First-principles data

* monoclinic InAlTe$_3$ (Cc, No. 9), indium-site magnesium (Mg$_{In}$), in the growth that favours it most: r2SCAN+rVV10 with HSE06 band edges charge-state 0 formation energy (E$_F$ at the VB maximum) 0.98 eV, charge-state -1 formation energy (E$_F$ at the VB maximum) 1.04 eV
* rhombohedral K$_7$BaY$_2$B$_{15}$O$_{30}$ (R32, No. 155), yttrium-site zirconium (Zr$_{Y}$), in the growth that favours it most: r2SCAN with HSE06 band edges (remark: further charges may be stable) charge-state +1 formation energy (E$_F$ at the VB maximum) -3.72 eV
* monoclinic Na$_8$Ga$_2$O$_7$ (P2$_1$/c, No. 14), oxygen self-interstitial (O$_{i}$), in the growth that favours it most: r2SCAN with HSE06 band edges charge-state +1 formation energy (E$_F$ at the VB maximum) 0.65 eV, charge-state 0 formation energy (E$_F$ at the VB maximum) 1.26 eV, charge-state -1 formation energy (E$_F$ at the VB maximum) 3.87 eV, charge-state -2 formation energy (E$_F$ at the VB maximum) 6.69 eV
* monoclinic PdGeS$_3$ (C2/m, No. 12), germanium self-interstitial (Ge$_{i}$), in the growth that favours it most: r2SCAN+rVV10 with HSE06 band edges charge-state +2 formation energy (E$_F$ at the VB maximum) -0.09 eV
* triclinic SrGeO$_3$ (P$\bar{1}$, No. 2), strontium-site lanthanum (La$_{Sr}$), site 2i at 0.25 0.5 0.01, in the growth that favours it most: r2SCAN with HSE06 band edges (remark: further charges may be stable) charge-state +1 formation energy (E$_F$ at the VB maximum) -3.45 eV
* Na2HfSi2O7 (P-1), N on O's site, site 2i at 0.22 0.61 0.83, in the growth that favours it most: r2SCAN with HSE06 band edges (remark: further charges may be stable) charge-state 0 formation energy (E$_F$ at the VB maximum) 2.19 eV, charge-state -1 formation energy (E$_F$ at the VB maximum) 4.56 eV
* monoclinic CaO$_2$ (C2/c, No. 15), hydrogen in an interstitial position (H$_{i}$), in equilibrium with the phases into which the crystal would decompose: r2SCAN with HSE06 band edges (remark: further charges may be stable) charge-state +1 formation energy (E$_F$ at the VB maximum) 1.22 eV, charge-state 0 formation energy (E$_F$ at the VB maximum) 1.08 eV, charge-state -1 formation energy (E$_F$ at the VB maximum) 2.67 eV
* orthorhombic HoCuS$_2$ (Pnma, No. 62), sulfur-site phosphorus (P$_{S}$), site 4c at 0.46 0.25 0.75, in the growth that favours it most: r2SCAN with HSE06 band edges charge-state -1 formation energy (E$_F$ at the VB maximum) 2.33 eV
* tetragonal Cd$_4$BeS$_5$ (I$\bar{4}$, No. 82), sulfur self-interstitial (S$_{i}$), in the growth that favours it most: r2SCAN with HSE06 band edges charge-state +2 formation energy (E$_F$ at the VB maximum) 0.60 eV, charge-state +1 formation energy (E$_F$ at the VB maximum) 1.04 eV, charge-state 0 formation energy (E$_F$ at the VB maximum) 1.88 eV, charge-state -2 formation energy (E$_F$ at the VB maximum) 7.16 eV
* HgP2 (P43212), Hg vacancy, in the growth that favours it most: r2SCAN with HSE06 band edges (remark: further charges may be stable) charge-state 0 formation energy (E$_F$ at the VB maximum) 2.56 eV, charge-state -1 formation energy (E$_F$ at the VB maximum) 2.59 eV, charge-state -2 formation energy (E$_F$ at the VB maximum) 2.78 eV
* SrAl4O7 (C2/c), interstitial Al, in the growth that favours it most: r2SCAN with HSE06 band edges (remark: further charges may be stable) charge-state +3 formation energy (E$_F$ at the VB maximum) -7.51 eV, charge-state +2 formation energy (E$_F$ at the VB maximum) -3.55 eV, charge-state +1 formation energy (E$_F$ at the VB maximum) -0.33 eV
* cubic Cd$_7$ZnTe$_8$ (F$\bar{4}$3m, No. 216), tellurium-site fluorine (F$_{Te}$), site 16e at 0.38 0.38 0.38, in the growth that favours it most: r2SCAN+rVV10 with HSE06 band edges charge-state +1 formation energy (E$_F$ at the VB maximum) 0.67 eV, charge-state 0 formation energy (E$_F$ at the VB maximum) 2.19 eV, charge-state -1 formation energy (E$_F$ at the VB maximum) 2.79 eV
* triclinic Y$_4$Hf$_3$O$_{12}$ (P$\bar{1}$, No. 2), hafnium on the yttrium site (Hf$_{Y}$), site 2i at 0.11 0.13 0.4, in the growth that favours it most: r2SCAN with HSE06 band edges charge-state +1 formation energy (E$_F$ at the VB maximum) -4.42 eV, charge-state -1 formation energy (E$_F$ at the VB maximum) 5.87 eV
* orthorhombic CuHgSeBr (Pmma, No. 51), bromine-site vacancy (V$_{Br}$), site 2e at 0.25 0 0.05, in equilibrium with the phases into which the crystal would decompose: r2SCAN+rVV10 with HSE06 band edges (remark: further charges may be stable) charge-state +1 formation energy (E$_F$ at the VB maximum) 0.33 eV, charge-state -1 formation energy (E$_F$ at the VB maximum) 4.38 eV
* tetragonal Cd$_3$BeTe$_4$ (I$\bar{4}$2m, No. 121), cadmium-site dysprosium (Dy$_{Cd}$), site 2a at 0 0 0, in the growth that favours it most: r2SCAN+rVV10 with HSE06 band edges (remark: further charges may be stable) charge-state +1 formation energy (E$_F$ at the VB maximum) 0.23 eV, charge-state -1 formation energy (E$_F$ at the VB maximum) 4.17 eV
* rhombohedral MgCd$_4$S$_5$ (R3m, No. 160), sulfur-site nitrogen (N$_{S}$), site 3a at 0 0 0.35, in the growth that favours it most: r2SCAN+rVV10 with HSE06 band edges (remark: further charges may be stable) charge-state +2 formation energy (E$_F$ at the VB maximum) 2.89 eV, charge-state +1 formation energy (E$_F$ at the VB maximum) 3.19 eV, charge-state 0 formation energy (E$_F$ at the VB maximum) 3.32 eV, charge-state -1 formation energy (E$_F$ at the VB maximum) 3.89 eV
* pyrite PtP$_2$, phosphorus-site sulfur (S$_{P}$), in the growth that favours it most: r2SCAN with HSE06 band edges (remark: further charges may be stable) charge-state +1 formation energy (E$_F$ at the VB maximum) -0.54 eV, charge-state 0 formation energy (E$_F$ at the VB maximum) 0.97 eV
* olivine-type MgAl$_2$S$_4$, magnesium-site scandium (Sc$_{Mg}$), in the growth that favours it most: r2SCAN with HSE06 band edges (remark: further charges may be stable) charge-state +1 formation energy (E$_F$ at the VB maximum) -2.51 eV, charge-state -1 formation energy (E$_F$ at the VB maximum) 4.80 eV
* rhombohedral Sc$_6$MoO$_{12}$ (R$\bar{3}$, No. 148), oxygen-site fluorine (F$_{O}$), site 18f at 0.03 0.18 0.88, in the growth that favours it most: r2SCAN with HSE06 band edges (remark: further charges may be stable) charge-state +1 formation energy (E$_F$ at the VB maximum) -2.76 eV
* rhombohedral Cd$_5$SeS$_4$ (R3m, No. 160), selenium-site fluorine (F$_{Se}$), in the growth that favours it most: r2SCAN+rVV10 with HSE06 band edges charge-state +1 formation energy (E$_F$ at the VB maximum) -0.40 eV, charge-state -1 formation energy (E$_F$ at the VB maximum) 2.68 eV
* kesterite Ag$_2$ZnSiSe$_4$, zinc-site aluminum (Al$_{Zn}$), in the growth that favours it most: r2SCAN with HSE06 band edges charge-state +1 formation energy (E$_F$ at the VB maximum) -0.60 eV, charge-state 0 formation energy (E$_F$ at the VB maximum) 1.35 eV, charge-state -1 formation energy (E$_F$ at the VB maximum) 3.87 eV
* SrSnV2O8 (C2/c), N on O's site, site 8f at 0.23 0.23 0.21, in the growth that favours it most: r2SCAN with HSE06 band edges (remark: further charges may be stable) charge-state +3 formation energy (E$_F$ at the VB maximum) -0.28 eV, charge-state +2 formation energy (E$_F$ at the VB maximum) 0.29 eV, charge-state +1 formation energy (E$_F$ at the VB maximum) 2.37 eV, charge-state 0 formation energy (E$_F$ at the VB maximum) 4.25 eV, charge-state -1 formation energy (E$_F$ at the VB maximum) 6.62 eV
* hexagonal MoTe$_2$ (P$\bar{6}$m2, No. 187), molybdenum self-interstitial (Mo$_{i}$), in the growth that favours it most: r2SCAN+rVV10 with HSE06 band edges charge-state 0 formation energy (E$_F$ at the VB maximum) 4.73 eV, charge-state -1 formation energy (E$_F$ at the VB maximum) 6.13 eV
* tetragonal Cu$_2$ZnSnSe$_4$ (I$\bar{4}$2m, No. 121), selenium-site vacancy (V$_{Se}$), in the growth that favours it most: r2SCAN with HSE06 band edges charge-state 0 formation energy (E$_F$ at the VB maximum) 1.37 eV, charge-state -1 formation energy (E$_F$ at the VB maximum) 2.67 eV
* monoclinic InGa$_3$N$_4$ (Cm, No. 8), nitrogen on the indium site (N$_{In}$), in equilibrium with the phases into which the crystal would decompose: r2SCAN with HSE06 band edges charge-state +1 formation energy (E$_F$ at the VB maximum) 4.66 eV, charge-state 0 formation energy (E$_F$ at the VB maximum) 6.40 eV
* monoclinic Ag$_2$CdGeTe$_2$Se$_2$ (C2, No. 5), cadmium-site lithium (Li$_{Cd}$), in the growth that favours it most: r2SCAN+rVV10 with HSE06 band edges charge-state 0 formation energy (E$_F$ at the VB maximum) 0.78 eV, charge-state -1 formation energy (E$_F$ at the VB maximum) 0.84 eV
* PbFCl-type NdSF, hydrogen in an interstitial position (H$_{i}$), in the growth that favours it most: r2SCAN with HSE06 band edges charge-state 0 formation energy (E$_F$ at the VB maximum) 2.21 eV, charge-state -1 formation energy (E$_F$ at the VB maximum) 4.76 eV
* rhombohedral Tl$_3$SbS$_3$ (R3m, No. 160), sulfur-site bromine (Br$_{S}$), in the growth that favours it most: r2SCAN+rVV10 with HSE06 band edges (remark: further charges may be stable) charge-state +1 formation energy (E$_F$ at the VB maximum) -0.28 eV, charge-state -1 formation energy (E$_F$ at the VB maximum) 3.24 eV
* monoclinic YIn$_3$S$_6$ (P2$_1$/m, No. 11), indium on the sulfur site (In$_{S}$), site 2e at 0.1 0.25 0.45, in the growth that favours it most: r2SCAN with HSE06 band edges (remark: further charges may be stable; From another starting structure this defect rearranged the whole cell, so a lower form exists, its energies are upper limits, and its levels may be wrong) charge-state +3 formation energy (E$_F$ at the VB maximum) -2.59 eV, charge-state +2 formation energy (E$_F$ at the VB maximum) -1.13 eV, charge-state +1 formation energy (E$_F$ at the VB maximum) 0.33 eV, charge-state 0 formation energy (E$_F$ at the VB maximum) 1.94 eV, charge-state -1 formation energy (E$_F$ at the VB maximum) 3.66 eV
* Ge3Si13 (P1), C on Ge's site, site 1a at 0 0 0, in the growth that favours it most: r2SCAN with HSE06 band edges charge-state 0 formation energy (E$_F$ at the VB maximum) 2.16 eV
* Au2(Se2O5)(SeO3)2 (C2/c), interstitial Au, in equilibrium with the phases into which the crystal would decompose: r2SCAN with HSE06 band edges (remark: further charges may be stable) charge-state +3 formation energy (E$_F$ at the VB maximum) -1.28 eV, charge-state +2 formation energy (E$_F$ at the VB maximum) -0.86 eV
* P2Te2O9 (Cc), interstitial H, in the growth that favours it most: r2SCAN with HSE06 band edges charge-state +1 formation energy (E$_F$ at the VB maximum) -1.88 eV, charge-state 0 formation energy (E$_F$ at the VB maximum) 2.13 eV, charge-state -1 formation energy (E$_F$ at the VB maximum) 5.35 eV